Calculated properties

Task: estimate the r²SCAN+U result for a (01-12) slab of ZnWF6 in R-3, No. 148 (top layer half a layer of F, then 2 F and ZnW, from the bulk band edges).
Answer: surface ionization energy 7.27 eV

Q: What does r²SCAN+rVV10 give for C20H11ClN2O2 in P-1, No. 2?
A: The principal EFG component Vzz at the Cl site is 35.1 ×10²¹ V/m², the EFG asymmetry parameter η at the Cl site is 0.13, the magnitude of CQ(Cl) is 69.4 MHz and the highest nuclear quadrupole resonance frequency of chlorine is 34.8 MHz.

Q: What does PBEsol+DMFT give for Fe5CoRh2 in P4_2/mmc, No. 131?
A: The largest local d moment surviving at long times in the paramagnet is 2.472 Bohr magnetons and the instantaneous d-shell moment (maximum over sites) is 2.727 Bohr magnetons.

Q: What does r²SCAN give for Sr3(AsO4)2 in R-3m, No. 166?
A: The strongest infrared line wavenumber is 803 cm⁻¹, the IR intensity of the most intense mode is 2251 km/mol, the total intensity of the IR-active modes is 6667 km/mol and the largest ωLO among the polar modes is 934 cm⁻¹.

Task: estimate the PET-OMAD-S (machine-learned potential) result for Al3SbTe2 in Immm (remark: without LO-TO splitting).
Answer: highest-frequency Γ mode without LO–TO splitting 222 cm⁻¹

Task: estimate the HSE06 result for Ca2ZnWO6 in C2/m, No. 12.
Answer: calculated E_gap 4.53 eV

Q: What does r²SCAN+rVV10 with HSE06 band edges give for NaCl(100)/Bi2OS2(001)?
A: The ΔEv (NaCl relative to Bi2OS2) is -2.32 eV and the ΔEc (NaCl relative to Bi2OS2) is 3.43 eV.

Task: estimate the r²SCAN+rVV10 result for a (10-17) slab of BaCu4As2 in R-3m, No. 166.
Answer: surface energy γ 0.96 J/m²

Task: estimate the r²SCAN result for SrNiPt2Ga4 in R-3m, No. 166.
Answer: bulk modulus 88 GPa

Task: estimate the r²SCAN+rVV10 result for AgZnInSe3 in Cm, No. 8.
Answer: ratio of bulk to shear moduli (K/G) 3.41, compressional wave velocity 3.78 km s⁻¹, transverse speed of sound 1.74 km s⁻¹, Debye velocity 1.96 km s⁻¹, Debye characteristic temperature 197 K and amorphous limit of the lattice thermal conductivity 0.46 W/m·K

Task: estimate the HSE06 result for MgTiRuIr in F-43m, No. 216 (+2% (111) biaxial strain).
Answer: lowest q = 0 optical phonon frequency ν_opt (minus sign if imaginary) 165.2 cm⁻¹

Task: estimate the r²SCAN+U result for TlNiSO4 in P21/m.
Answer: m*h,a 0.28 m0, m*h,b 20 m0 and mh* (⊥ ab plane) 36 m0